Task: estimate the optB88-vdW result for Pb4CdTe5 in I4/mmm.
Answer: volume of the conventional unit cell (20 atoms) 704.9 Å³

Task: estimate the PBEsol result for fcc beryllium.
Answer: volume of the conventional unit cell (4 atoms) 31.23 Å³ and volume per atom 7.808 Å³

Task: estimate the r²SCANh result for SrAg2O2 in I41/amd.
Answer: volume of the conventional unit cell 332.4 Å³ and number of formula units Z 4

Task: estimate the r²SCAN result for CuAu-ordered InGaP2.
Answer: volume of the conventional unit cell 91.60 Å³, number of atoms in the cell 4 and volume per atom 22.90 Å³

Task: estimate the PBEsol result for Pt2Cu in R-3m.
Answer: volume of the conventional unit cell (hexagonal axes, 9 atoms) 126.0 Å³

Task: estimate the r²SCAN+rVV10 result for HfSeS in F-43m.
Answer: volume of the conventional unit cell 1156 Å³ and number of atoms in the cell 48

Q: What does r²SCAN+rVV10 give for NaThS2 in R-3m?
A: The volume of the conventional unit cell (hexagonal axes) is 281.6 Å³ and the number of atoms in the cell is 12.

Task: estimate the PBEsol result for RbNa(BF4)F in P3m1.
Answer: volume of the conventional unit cell 110.7 Å³ and number of formula units Z 1

Task: estimate the r²SCAN+SOC result for monoclinic V6C5 in C2/m.
Answer: volume of the conventional unit cell 213.2 Å³, number of atoms in the cell 22 and volume per atom 9.693 Å³

Task: estimate the PBEsol result for SrH4N2 in I41/amd.
Answer: volume of the conventional unit cell 321.1 Å³, number of atoms in the cell 28 and volume per atom 11.47 Å³

Q: What does HSE06+D3 give for CaAgTeCl in R-3m?
A: The volume of the conventional unit cell (hexagonal axes) is 631.8 Å³, the number of formula units Z is 6 and the volume per atom is 26.33 Å³.

Task: estimate the r²SCAN+U result for Gd2NiPtO6 in P21/c.
Answer: volume of the conventional unit cell 234.4 Å³ and number of formula units Z 2

Q: What does LDA give for Sc2Al3SiGe in Cm?
A: The volume of the conventional unit cell (Z = 2) is 230.0 Å³.

Task: estimate the r²SCAN+SOC result for NaLuSe2 in R-3m.
Answer: volume of the conventional unit cell (hexagonal axes) 293.9 Å³, number of formula units Z 3 and volume per atom 24.49 Å³

Task: estimate the HSE06 result for double perovskite Cs2AgInF6.
Answer: volume of the conventional unit cell 768.0 Å³, number of formula units Z 4 and volume per atom 19.20 Å³

Task: estimate the PET-OMat-S (machine-learned potential) result for Mg2Pb2SnS5 in R3m.
Answer: volume of the conventional unit cell (hexagonal axes, 30 atoms) 685.5 Å³